Calculated properties

1. orthorhombic Cs2LiVO4 [Cmc2_1, no. 36]: r²SCAN, static, by perturbation theory maximum static SHG coefficient for parallel polarizations 3.06 pm/V, static powder d_eff 1.95 pm/V
2. orthorhombic ZrNbO4F [P222_1, no. 17]: r²SCAN, static, by perturbation theory maximum static SHG coefficient for parallel polarizations 1.48 pm/V, static powder d_eff 1.084 pm/V